orthorhombic Ir3In2GaB in Amm2, (0 0 1) surface plane by RPBE -> energy of hydrogen adsorption with the revised Perdew–Burke–Ernzerhof (RPBE) functional -0.38 eV
tetragonal NpTe2 in P4/nmm, (0 0 1) surface plane by RPBE -> energy of hydrogen adsorption with the revised Perdew–Burke–Ernzerhof (RPBE) functional 1.09 eV, RPBE adsorption energy of CO -0.38 eV, energy of adsorption of H minus that of CO using the Hammer–Hansen–Nørskov revised PBE (RPBE) functional 1.47 eV
rammelsbergite (NiAs2), (1 0 1) surface plane by RPBE -> energy of hydrogen adsorption with the revised Perdew–Burke–Ernzerhof (RPBE) functional 0.19 eV
orthorhombic FeCoAs2 in Pmn2_1, (1 0 1) surface plane by RPBE -> energy of hydrogen adsorption with the revised Perdew–Burke–Ernzerhof (RPBE) functional -0.16 eV, energy of sulfur adsorption with the revised Perdew–Burke–Ernzerhof (RPBE) functional -0.58 eV, difference in energy of adsorption (H minus S) at the GGA-RPBE level 0.42 eV
MnP-type FeP in Pnma, (1 0 1) surface plane by RPBE -> energy of hydrogen adsorption with the revised Perdew–Burke–Ernzerhof (RPBE) functional -0.13 eV
ScIr4In4 in R-3m, (0001) surface by RPBE (remark: relaxed again to a volume 9% larger than its try's) -> energy of hydrogen adsorption with the revised Perdew–Burke–Ernzerhof (RPBE) functional -0.52 eV, RPBE adsorption energy of CH3 1.04 eV, energy of adsorption of H minus that of CH3 using the Hammer–Hansen–Nørskov revised PBE (RPBE) functional -1.56 eV
tetragonal Mn2Co2NiSb2 in P-4m2, (1 1 1) surface plane by RPBE -> energy of hydrogen adsorption with the revised Perdew–Burke–Ernzerhof (RPBE) functional -0.52 eV
rhombohedral Mg2NiZn3 in R-3m, (10-11) surface plane by RPBE -> energy of hydrogen adsorption with the revised Perdew–Burke–Ernzerhof (RPBE) functional -0.11 eV, RPBE adsorption energy of CO -1.24 eV, energy of adsorption of H minus that of CO using the Hammer–Hansen–Nørskov revised PBE (RPBE) functional 1.14 eV
tetragonal ErFe2Si2 in I4/mmm, (0 0 1) surface plane by RPBE (remark: relaxed again to a c axis 8% shorter than its try's) -> energy of hydrogen adsorption with the revised Perdew–Burke–Ernzerhof (RPBE) functional -0.19 eV, energy of nitrogen adsorption with the revised Perdew–Burke–Ernzerhof (RPBE) functional 0.15 eV, difference in energy of adsorption (H minus N) at the GGA-RPBE level -0.34 eV
HfTiN2 in R-3m, (10-14) surface by RPBE -> energy of hydrogen adsorption with the revised Perdew–Burke–Ernzerhof (RPBE) functional -0.21 eV
trigonal HfMnAs2 in P-3m1, (10-10) surface plane by RPBE -> energy of hydrogen adsorption with the revised Perdew–Burke–Ernzerhof (RPBE) functional -0.09 eV
NpPd2Si2 in I4/mmm, (101) surface by RPBE -> energy of hydrogen adsorption with the revised Perdew–Burke–Ernzerhof (RPBE) functional -0.43 eV, RPBE adsorption energy of CO -1.42 eV, energy of adsorption of H minus that of CO using the Hammer–Hansen–Nørskov revised PBE (RPBE) functional 0.99 eV
monoclinic Mg2Pt2GeSi in P2_1/m, (0 0 1) surface plane by RPBE (remark: relaxed again to a volume 8% larger than its try's) -> energy of hydrogen adsorption with the revised Perdew–Burke–Ernzerhof (RPBE) functional -0.11 eV, RPBE adsorption energy of CH3 0.98 eV, energy of adsorption of H minus that of CH3 using the Hammer–Hansen–Nørskov revised PBE (RPBE) functional -1.09 eV
tetragonal ThUTe2 in P4/mmm, (1 1 0) surface plane by RPBE -> energy of hydrogen adsorption with the revised Perdew–Burke–Ernzerhof (RPBE) functional -0.05 eV
tetragonal SrFe2P2 in I4/mmm, (0 0 1) surface plane by RPBE -> energy of hydrogen adsorption with the revised Perdew–Burke–Ernzerhof (RPBE) functional 0.24 eV, energy of nitrogen adsorption with the revised Perdew–Burke–Ernzerhof (RPBE) functional 0.20 eV, difference in energy of adsorption (H minus N) at the GGA-RPBE level 0.04 eV
tetragonal Nb5Ge3, (1 1 0) surface plane by RPBE -> energy of hydrogen adsorption with the revised Perdew–Burke–Ernzerhof (RPBE) functional -0.81 eV
orthorhombic LaTbNi2Si4 in Amm2, (0 1 1) surface plane by RPBE -> energy of hydrogen adsorption with the revised Perdew–Burke–Ernzerhof (RPBE) functional -0.27 eV
tetragonal ThUPt4 in P4/nmm, (0 0 1) surface plane by RPBE -> energy of hydrogen adsorption with the revised Perdew–Burke–Ernzerhof (RPBE) functional -0.54 eV, RPBE adsorption energy of CO -0.61 eV, energy of adsorption of H minus that of CO using the Hammer–Hansen–Nørskov revised PBE (RPBE) functional 0.07 eV
Hf2Te in C2/m, (001) surface by RPBE -> energy of hydrogen adsorption with the revised Perdew–Burke–Ernzerhof (RPBE) functional -0.55 eV